DFT results

Compound & Space group & Case & Method & Remark & Result \\
\hline
Gd2 Se2 Te1 & No. 71 & - & r2SCAN+rVV10 & - & largest magnetic moment from the spin density integrated over an atomic sphere 6.99 Bohr magnetons \\
C₁₂H₁₂ClNO₃ & No. 2 & - & r2SCAN+rVV10 & - & B/G ratio 2.42; v_l 3.80 km/s; transverse sound velocity 1.96 km/s; average elastic wave velocity v_m 2.20 km/s; θ_D 308 K; amorphous limit of the lattice thermal conductivity 0.95 W/mK \\
TlNpCl6 & P-31c & - & HSE06 & - & calculated bandgap energy 1.93 eV \\
Y2PtAu & P21/m & - & r²SCAN & - & elastic stiffness constant C46 -1.6 GPa \\
V2Se9 & C2/c & - & r2SCAN+rVV10 & - & elastic stiffness constant C44 2.1 GPa; elastic stiffness constant C55 18.8 GPa; elastic stiffness constant C66 7.5 GPa; elastic stiffness constant C15 9.5 GPa; elastic stiffness constant C25 3.5 GPa; elastic stiffness constant C35 10.4 GPa \\
Co1 Fe2 Ga1 N1 & No. 123 & - & r²SCAN & - & reflectance dip wavelength 500 nm; reflectivity at the dip 44 % \\
Li5 P3 Ti1 & No. 44 & - & HSE06 & - & average volume per atom 16.6 Å³/atom \\
Ba1 Co1 Sb2 & No. 63 & - & r2SCAN+rVV10 & - & N_5d(E_F) of Ba in states/(eV·Ba atom) 0.23; N_3d(E_F) of Co in states/(eV·Co atom) 0.93; N_5s(E_F) of Sb in states/(eV·Sb atom) 0.029; N_5p(E_F) of Sb in states/(eV·Sb atom) 0.30 \\
Co1 Fe1 Rb2 Se4 & No. 70 & - & r2SCAN+rVV10 & - & V_zz(Rb) 1.93 ×10²¹ V/m²; rubidium electric field gradient (EFG) asymmetry parameter 0.38; magnitude of e²qQ/h at the Rb site 6.21 MHz; highest Rb NQR frequency 3.18 MHz; V_zz(Co) 2.80 ×10²¹ V/m²; cobalt electric field gradient (EFG) asymmetry parameter 0.46 \\
B1 K1 Mg1 N2 & No. 119 & - & PBEsol & doubtful & reciprocal of the direction-averaged inverse hole effective mass 3.086 mₑ \\
Na3CdBiO & Cmcm & - & r2SCAN+rVV10 & - & average volume per atom 21.7 Å³/atom \\
beta-K₂CrO₄ & - & - & PBEsol & - & electronic contribution to the dielectric constant 2.83 \\
Ni1 Pt1 S4 & No. 10 & sheet, 1-layer & rev-vdW-DF2 & - & surface electron affinity (EA) 5.64 eV \\
Sr3CuTa2O9 & C2/m & - & r²SCAN & elastically unstable & elastic stiffness constant C46 82.1 GPa \\
B12 Hf1 & No. 225 & absolute temperature 600 K & r²SCAN & - & median mean free path of heat-carrying phonons 1.7 nm; median heat-carrier speed 4.6 km/s; median lifetime of heat-carrying phonons 0.34 ps \\
O7 Pu2 Tl3 & No. 65 & - & r2SCAN+rVV10 & - & electronic density of states at the Fermi level N(E_F) 0.30 per eV per atom \\
K3 S6 Tl2 U1 & No. 2 & - & r2SCAN+rVV10 & - & ΔE_hull 50 meV atom⁻¹; cohesive energy per atom 3.82 eV per atom; theoretical density 4.88 g/cm³; formation energy with SOC -1.152 eV per atom \\
Ge1 Hf1 Te1 & No. 129 & - & HSE06 + SOC & - & σ/τ (undoped, 300 K) 270 ×10¹⁸ per Ω m s; σ/τ (undoped, 600 K) 260 ×10¹⁸ per Ω m s; σ/τ (undoped, 900 K) 260 ×10¹⁸ per Ω m s \\
C14H21NO4 & P-1 & - & r2SCAN+rVV10 & - & 2p orbital population per C atom (occupied states) 2.8; mean energy of the filled carbon 2p states measured from the valence band edge -5.48 eV; 1s orbital population per H atom (occupied states) 0.6; mean energy of the filled hydrogen 1s states measured from the valence band edge -5.46 eV; 2p orbital population per O atom (occupied states) 4.3; mean energy of the filled oxygen 2p states measured from the valence band edge -4.27 eV \\
NiAs-type MnSb & - & - & r²SCAN & - & bulk modulus K 54 GPa \\
Al5 Fe1 Ru6 & No. 71 & - & r²SCAN & - & largest magnetic moment from the spin density integrated over an atomic sphere 2.91 Bohr magnetons \\
As1 Ca1 Zn1 & No. 12 & electrons & HSE06 + SOC & - & S (900 K, doping 1e+18 cm⁻³) -324 μV K⁻¹; S (900 K, doping 1e+19 cm⁻³) -440 μV K⁻¹; S (900 K, doping 1e+20 cm⁻³) -269 μV K⁻¹; S (900 K, doping 1e+21 cm⁻³) -149 μV K⁻¹ \\
LiZrNO & P-6m2 & - & r²SCAN & - & electron effective mass m* 0.51 mₑ \\
Pt1 Zr2 & No. 140 & - & r²SCAN & - & reflectance dip wavelength 430 nm; reflectivity at the dip 50 % \\